DFT results

crystal & symmetry & lab value & theory & result \\
\hline
rhombohedral Ba$_{3}$Er$_{4}$O$_{9}$ & R32 & - & r²SCAN & refractive index for light polarized perpendicular to the c axis 1.969; refractive index n$_{c}$ (E ∥ c) 2.001 \\
orthorhombic Sr$_{2}$ZnAs$_{2}$ & Cmc2$_{1}$ & - & r2SCAN and r2SCAN+rVV10 & n (E ∥ a) 3.035; n (E ∥ b) 2.967; refractive index n$_{c}$ (E ∥ c) 3.025 \\
K5ThF9 & Cmc21 & K5ThF9 (phase not stated): refractive index 1.397 (at 589 nm, least principal value), refractive index 1.403 (at 589 nm, middle principal value) & r²SCAN & n (E ∥ a) 1.436; n (E ∥ b) 1.442; refractive index n$_{c}$ (E ∥ c) 1.428 \\